First-principles data

r²SCAN+D3(BJ)-ATM predicts that Sc2O2ClBr [Pmm2, No. 25] has a conventional cell volume of 116.7 Å³, a number of formula units Z of 1 and a volume per atom of 19.44 Å³.